* SrGeN [P4/nmm]: r²SCAN (remark: without scattering by electrons; metallic, and in good metals electrons carry most of the heat; the lattice part leaves out scattering by electrons, so may be too high) lattice thermal conductivity κa at 300 K from r2SCAN BTE calculations 3.90 W m-1 K-1, b-axis lattice thermal conductivity at 300 K from the Boltzmann transport equation with r2SCAN 3.90 W m-1 K-1, κph ∥ c (300 K, BTE, r2SCAN) 4.33 W m-1 K-1, lattice contribution to the thermal conductivity at 300 K (directional average, single isotope per element, r2SCAN + BTE) 4.12 W m-1 K-1, κL along the highest-κ direction at 300 K (r2SCAN, BTE) 4.33 W m-1 K-1
* GaSbS4 [P2/m]: r²SCAN+rVV10 lattice thermal conductivity κa at 300 K from r2SCAN BTE calculations 7.10 W m-1 K-1, b-axis lattice thermal conductivity at 300 K from the Boltzmann transport equation with r2SCAN 8.51 W m-1 K-1, κph ∥ c (300 K, BTE, r2SCAN) 1.92 W m-1 K-1, r2SCAN BTE mean free path Λ50 at 50% thermal conductivity accumulation at 300 K 40.3 nm, lattice contribution to the thermal conductivity at 300 K (directional average, single isotope per element, r2SCAN + BTE) 5.86 W m-1 K-1, Γ_4ph/Γ_total of heat-carrying phonons at 300 K (r2SCAN, BTE) 5.0 %
* scheelite-type NaBiW2O8 [I-4]: r²SCAN lattice thermal conductivity κa at 300 K from r2SCAN BTE calculations 1.35 W m-1 K-1, b-axis lattice thermal conductivity at 300 K from the Boltzmann transport equation with r2SCAN 1.35 W m-1 K-1, κph ∥ c (300 K, BTE, r2SCAN) 1.13 W m-1 K-1, r2SCAN BTE mean free path Λ50 at 50% thermal conductivity accumulation at 300 K 5.1 nm, lattice contribution to the thermal conductivity at 300 K (directional average, single isotope per element, r2SCAN + BTE) 1.28 W m-1 K-1, Γ_4ph/Γ_total of heat-carrying phonons at 300 K (r2SCAN, BTE) 12.0 %
* AgMg2InSe4 [Cm]: r²SCAN lattice thermal conductivity κa at 300 K from r2SCAN BTE calculations 0.95 W m-1 K-1, b-axis lattice thermal conductivity at 300 K from the Boltzmann transport equation with r2SCAN 1.69 W m-1 K-1, κph ∥ c (300 K, BTE, r2SCAN) 1.18 W m-1 K-1, r2SCAN BTE mean free path Λ50 at 50% thermal conductivity accumulation at 300 K 8.0 nm, lattice contribution to the thermal conductivity at 300 K (directional average, single isotope per element, r2SCAN + BTE) 1.29 W m-1 K-1, Γ_4ph/Γ_total of heat-carrying phonons (r2SCAN, 300 K) 31.8 %
* Zn2SnGeAs4 [I-4]: r²SCAN lattice thermal conductivity κa at 300 K from r2SCAN BTE calculations 15.52 W m-1 K-1, b-axis lattice thermal conductivity at 300 K from the Boltzmann transport equation with r2SCAN 15.52 W m-1 K-1, κph ∥ c (300 K, BTE, r2SCAN) 16.24 W m-1 K-1, r2SCAN BTE mean free path Λ50 at 50% thermal conductivity accumulation at 300 K 219.9 nm, lattice contribution to the thermal conductivity at 300 K (directional average, single isotope per element, r2SCAN + BTE) 16.15 W m-1 K-1, Γ_4ph/Γ_total of heat-carrying phonons at 300 K (r2SCAN, BTE) 8.3 %